First-principles data

formula; space group; system; theory; remark; result
NiRu2; I4/mmm; on the lattice of Ru2Pt; HSE06 hybrid DFT; -; calculated electronic band gap 0.0 eV
SrTiO3(100) grown on Ba2In2O5(100); -; -; r²SCAN+rVV10; -; "W_sep 1.90 J/m²; shortest nearest-neighbor distance across the interface 1.78 angstrom; interfacial dipole energy 0.429 eV"
SnIr6Hf; P4/mmm; -; vdW-DF2; doubtful: it includes the strain energy of another functional's geometry; formation energy -0.2 eV/atom
ordered Cd0.75Zn0.25Te; P-43m; zinc vacancy (VZn); HSE06 hybrid DFT; further charges may be stable; "(2+/0) thermodynamic transition level above the valence band edge 0.25 eV; (2+/0) thermodynamic transition level below the conduction band edge 1.46 eV; (0/2-) thermodynamic transition level above the valence band edge 0.45 eV; (0/2-) thermodynamic transition level below the conduction band edge 1.26 eV"